Calculated properties

With DFT-PBEsol, we obtain for δ′-NbN [P63/mmc] a cell volume V (Z = 2) of 41.75 Å³.
With PBE+D3(BJ), we obtain for PbCdTe2 [#160] a unit cell volume (hexagonal axes, Z = 3) of 449.6 Å³.
With DFT-r2SCAN, we obtain for VCrAl4 [C2] a unit-cell volume (36 atoms) of 538.9 Å³ and a volume per atom of 14.97 Å³.
With DFT-PBE, we obtain for FeNiB2 [P21/m] a cell volume V of 63.42 Å³ and a number of atoms in the cell of 8.
With DFT-r2SCAN, we obtain for ScZr4Te8 [#12] a unit cell volume of 778.2 Å³ and a number of atoms in the cell of 26.
With DFT-r2SCAN, we obtain for HgSnSe [Cmme] a volume of the unit cell (Z = 4) of 332.8 Å³ and a volume per atom of 27.74 Å³.
Calculations on ScHf2NbCo8 [#160] with DFT-PBEsol yield a volume of the unit cell (hexagonal axes) of 457.2 Å³ and a number of formula units Z of 3.
With DFT-r2SCAN, we obtain for Sr2Pt3Zn4Al [P-4m2] a unit-cell volume (Z = 1) of 195.4 Å³ and a volume per atom of 19.54 Å³.